Calculated properties

- PdRh5Mg6 (Cmmm): DFT (r2SCAN) ε_2^inter(3 eV) 8.4, ε_2^inter(5 eV) 5.5
- In4ScY2La (R-3m): DFT (r2SCAN) 450 nm reflectance 58 %, 550 nm reflectance 59 %, 633 nm reflectance 61 %, 650 nm reflectance 61 %
- InSiS3 (P1): hybrid DFT (HSE06) theoretical smallest direct gap 3.57 eV, theoretical E_g (with SOC) 3.50 eV
- AgC3O4N (Pbca): DFT (r2SCAN) N 2p orbital occupancy per atom 1.9, occupied N 2p band centre relative to the VBM -8.55 eV
- CsErZnSe3 (Cmcm): r2SCAN+rVV10 average phonon frequency of the Cs atoms 58 cm^-1, average phonon frequency of the Er atoms 101 cm^-1, average phonon frequency of the Zn atoms 144 cm^-1, average phonon frequency of the Se atoms 141 cm^-1
- ZnZr6Hf (Pm-3): DFT (r2SCAN) 400–700 nm absorption cross section per volume of a sphere in water in the small-particle limit 16 μm²/μm³, 700–1350 nm absorption cross section per volume of a sphere in water in the small-particle limit 3.6 μm²/μm³
- FeB2O4 (P-1): r2SCAN+U specific heat capacity at constant volume c_V (T = 298 K) 0.678 J/g·K
- Y5SiTe4 (I4/m): r2SCAN+rVV10 formation energy per atom -1.50 eV per atom
- Ba3BO4F (I4/mcm): DFT (r2SCAN) density ρ 6.13 g/cm^3, energy relative to competing phases 115 meV per atom, cohesive energy (E_coh) 5.76 eV per atom
- beta-silicon nitride, Mg–Mg complex (Mg_Si–Mg_Si): hybrid DFT (HSE06) charge-state transition level (2-/3-) referenced to the VBM 2.32 eV, charge-state transition level (2-/3-) under the CBM 3.46 eV
- Sn4Pt3IrSc2 (P-4m2): DFT (r2SCAN) density of states at the Fermi energy including spin-orbit interaction 0.56 per eV per atom
- cristobalite-type boron arsenate: DFT (r2SCAN) density ρ 3.63 g/cm^3, energy relative to competing phases -60 meV per atom, cohesive energy (E_coh) 5.23 eV per atom; vs measured: density 3.64 g/cm³